Computed values

Calculations on amorphous Cu0.67Co0.22P0.11 with DFT-r2SCAN (remark: a learned potential made the glass; the alloy has partly unmixed; some cells are partly ordered) yield a lattice vibrational entropy at room temperature of 3.91 k_B per atom and a ZPVE of 33.9 meV per atom. Calculations on F12Na3Zn4 [Im-3] with DFT-r2SCAN yield an energy above the hull (EAH) of 1 meV per atom, a cohesive energy (E_coh) of 3.64 eV atom⁻¹, a N(EF) of 0.26 per eV per atom, a bare Sommerfeld coefficient of 11.4 mJ/(mol K²) and a crystal density of 4.00 g/cm³. With DFT-r2SCAN, we obtain for Li3Pa3Se8U [R-3m] an energy above the hull (EAH) of 50 meV per atom, a cohesive energy (E_coh) of 4.84 eV atom⁻¹, a N(EF) of 0.37 per eV per atom, a bare Sommerfeld coefficient of 13.2 mJ/(mol K²), a crystal density of 6.86 g/cm³ and an E_form (SOC) of -1.521 eV atom⁻¹. Calculations on Nb2CuSi2 [C2/m] with DFT-r2SCAN yield an energy above the hull (EAH) of 55 meV per atom, a cohesive energy (E_coh) of 5.74 eV atom⁻¹, a N(EF) of 0.43 per eV per atom, a bare Sommerfeld coefficient of 5.10 mJ/(mol K²) and a crystal density of 7.00 g/cm³.